First-principles data

Formula	Symmetry	Case	Functional	HSE06+TS exfoliation energy [meV Å⁻²]
Mn1 Se4 Sn2	R-3m	scheme: MBD-FI, parts: layers	HSE06+TS (on r²SCAN+rVV10's structures)	20.76